Simulation summary

Cd$_{4}$BeS$_{5}$ (I-4), lithium incorporated on the beryllium sublattice (LiBe); DD-RSH-CAM; transition level above valence band (+1/-1) 0.83 eV; transition level below conduction band (+1/-1) 2.31 eV
C24H28N2O6 (P-1); r²SCAN+rVV10; elastic constant (C11) 15.9 GPa; elastic constant (C12) 6.8 GPa; elastic constant (C13) 8.6 GPa; elastic constant (C22) 37.7 GPa; elastic constant (C23) 11.4 GPa; elastic constant (C33) 23.5 GPa
SrMgSbH (P3m1); DFT-PBEsol (remark: without LO-TO splitting); highest zone-center phonon frequency 910 cm-1
BiSb$_{3}$Te$_{6}$ (Cm), conduction electrons; r²SCAN + spin-orbit coupling (remark: The undoped crystal's own electrons and holes change the coefficient by 10 μV/K or more up to 10¹⁸ per cm³ at 300 K, up to 10¹⁹ at 600 K and up to 10²⁰ at 900 K, and the second set's often at heavier doping and lower temperature too. Those values, of which some even have their sign reversed, hang on the gap, and on giving electrons and holes the same relaxation time. r2SCAN usually makes a gap too narrow. HSE06 gives these bands a gap of 0.12 eV); Seebeck coefficient at 300 K (doping 1e+18 per cm³) -89 μV/K; Seebeck coefficient at 300 K (doping 1e+19 per cm³) -188 μV/K; Seebeck coefficient at 300 K (doping 1e+20 per cm³) -56 μV/K; Seebeck coefficient at 300 K (doping 1e+21 per cm³) -34 μV/K
aluminium cyclohexaphosphate (aluminum metaphosphate), (010)-oriented surface, O-terminated, with PO$_{3}$ beneath, from the bulk band edges; DFT-HSE06; surface ionization energy 10.63 eV
YAgOTe (P4/nmm), conduction electrons; HSE06 + spin-orbit coupling; Seebeck coefficient at 600 K (doping 1e+18 per cm³) -668 μV/K; Seebeck coefficient at 600 K (doping 1e+19 per cm³) -473 μV/K; Seebeck coefficient at 600 K (doping 1e+20 per cm³) -299 μV/K; Seebeck coefficient at 600 K (doping 1e+21 per cm³) -147 μV/K
Ca$_{2}$AgZn$_{2}$P$_{3}$ (P6$_{3}$/mmc); DFT-r2SCAN; elastic constant (C11) 150 GPa; elastic constant (C12) 55.8 GPa; elastic constant (C13) 33.5 GPa; elastic constant (C33) 111 GPa; elastic constant (C44) 36.9 GPa
Hf$_{3}$Ir deposited on a-ZrO$_{2}$; DFT-r2SCAN (remark: a learned potential made the glass); work function of the parted electrode 3.570 eV; unrelaxed work of separation 4.335 J/m²
amorphous Zn34In30Zr25Ga11 oxide; r²SCAN+rVV10 (remark: a learned potential made the glass); density 5.91 g/cm³
Al$_{2}$CS (I-42d), erbium incorporated on the aluminum sublattice (ErAl); r²SCAN with HSE06 band edges; emission width at 300 K (electron capture at charge +1) 0.41 eV
Ca$_{2}$Cu$_{3}$AgP$_{4}$ (P-4m2); DFT-r2SCAN; mean Bader basin volume (Ca) 13.2 Å³; mean Bader basin volume (Cu) 13.2 Å³; mean Bader basin volume (Ag) 17.8 Å³; mean Bader basin volume (P) 20.6 Å³
alpha-cadmium diphosphide; DFT-r2SCAN; lattice thermal conductivity in its best direction at 300 K by the Boltzmann equation in r2SCAN 10.04 W/(m K)
ordered Hg$_{0.5}$Cd$_{0.5}$S (Pmn2$_{1}$), lithium incorporated on the mercury sublattice (LiHg), at the allowed chemical potentials that minimize its formation energy; r²SCAN+rVV10 with HSE06 band edges; formation energy with Fermi level in mid gap 0.33 eV
Re$_{3}$Ir (Pm-3m), (001) in-plane biaxial strain of +2%, no out-of-plane cell relaxation; PET-OMat-S (machine-learned potential); energy relative to the unstrained cell 27.79 meV/atom; mean in-plane stress, positive in tension 14.37 GPa
Zn4B6O13 (I-43m), (110) surface, ending in half a plane of Zn over 2 O, from the bulk band edges; DFT-HSE06; surface electron affinity 2.47 eV
Bi$_{2}$Se$_{2}$S (R-3m), holes; HSE06 + spin-orbit coupling; Seebeck coefficient at 300 K (doping 1e+18 per cm³) 243 μV/K; Seebeck coefficient at 300 K (doping 1e+19 per cm³) 122 μV/K; Seebeck coefficient at 300 K (doping 1e+20 per cm³) 87 μV/K; Seebeck coefficient at 300 K (doping 1e+21 per cm³) 42 μV/K
SrMgPdCu (R3m); DFT-r2SCAN; permittivity at 633 nm (ε1) -7.3; permittivity at 633 nm (ε2) 5.1
Gd$_{6}$SeO$_{12}$ (R-3); r²SCAN shifted to the HSE06 gap; refractive index at long wavelengths 2.00; electronic permittivity 4.00; refractive index at 589 nm 2.04; birefringence at long wavelengths 0.004; birefringence at 589 nm 0.000; Abbe number 38
SrScS$_{2}$ (R-3m); DFT-r2SCAN; shear modulus 50.6 GPa; Young's modulus 124 GPa; Poisson ratio 0.23; density 3.75 g/cm³; hydrostatic bulk modulus 75.5 GPa; universal anisotropy index 0.71
La$_{4}$Ir (I4$_{1}$/amd); DFT-r2SCAN; states at the Fermi level per eV per atom of its element (La 5d) 0.92; states at the Fermi level per eV per atom of its element (La 4f) 0.092; states at the Fermi level per eV per atom of its element (Ir 5d) 0.14
NaScCrCl6 (C2/c); DFT-HSE06; calculated band gap 3.16 eV
BGO (Bi$_{4}$Ge$_{3}$O$_{12}$) (I-43d); r²SCAN+D3(BJ)-ATM; calculated widest gap near the Fermi level 4.203 eV; calculated gap between filled and empty levels 4.203 eV; vs experiment: band gap 4.1 eV (eulytite, 298 K, approximate value)
Rh$_{3}$CuZn$_{4}$ (I4/mmm); DFT-r2SCAN; quadrupole coupling size (Zn) 4.15 MHz; highest NQR line (Zn) 1.18 MHz
CsBi$_{2}$VO$_{6}$ (P-1); r²SCAN+rVV10; density 5.85 g/cm³; energy above competing phases 35 meV/atom; cohesive energy 4.74 eV/atom
Na$_{3}$MnRh$_{3}$S$_{8}$ (R-3m); r²SCAN shifted to the HSE06 gap; calculated onset above band gap 0.10 eV; onset of direct absorption at 10 per μm 1.86 eV; direct absorption at 589 nm 16 per μm; efficiency of an ideal solar cell 0.5 μm thick by direct absorption 30.2 %
NaLiOsBr$_{6}$ (P-31c); r²SCAN+rVV10; field gradient Vzz (Na) -0.22 ×10²¹ V/m²; field gradient's asymmetry (Na) 0.47; quadrupole coupling size (Na) 0.552 MHz; highest NQR line (Na) 0.286 MHz; field gradient Vzz (Li) 0.013 ×10²¹ V/m²
ordered Zr$_{0.5}$Hf$_{0.5}$Si$_{0.5}$Ge$_{0.5}$ (Pmmm); MACE-MPA-0 (machine-learned potential); shear modulus (Hill average) 40.16 GPa; Young's modulus (Hill average) 109.7 GPa; Poisson's ratio (Hill average) 0.366; longitudinal speed of sound in a polycrystal 4.809 km/s; transverse speed of sound in a polycrystal 2.209 km/s; elastic Debye temperature 279.3 K
Na$_{3}$LaO$_{3}$ (Pm-3m); PBEsol, with HSE06's band energies; acoustic phonons' share of the electrons' resistance, to the nearest 5% 0.00 %; momentum relaxation time of electrons 21 fs; electron mobility from full matrix elements, along the best axis 82 cm²/(V s); size of the Seebeck coefficient with 10¹⁸ electrons per cm³, by that model 340 μV/K; electrons' density-of-states mass on HSE06's bands 0.44 mₑ; weighted electron mobility, the mobility times the density-of-states mass to the power 3/2 24 cm²/(V s)
BaCo4Sb2O12 (I4/m); r²SCAN+U; mean phonon frequency (Ba) 89 cm-1; mean phonon frequency (Co) 350 cm-1; mean phonon frequency (Sb) 243 cm-1; mean phonon frequency (O) 511 cm-1
La$_{2}$VO$_{5}$ (P2$_{1}$); r²SCAN+U; largest atomic moment 0.75 μB; magnetisation 0.00 T; lead of parallel spins over the best other order -11 meV per magnetic atom
Ba3Sr3P3ICl2 (Cm), -1.2% biaxial strain in the (001) plane; DFT-HSE06; lowest optical phonon at the zone centre (negative if imaginary) 56.20 cm⁻¹
Sc$_{3}$Zr$_{3}$IrTe$_{2}$ (P-62m); DFT-r2SCAN; interband ε2 (0.5 eV) 61; interband ε2 (0.75 eV) 44; interband ε2 (1 eV) 33; interband ε2 (1.25 eV) 31; interband ε2 (1.5 eV) 22; interband ε2 (2 eV) 15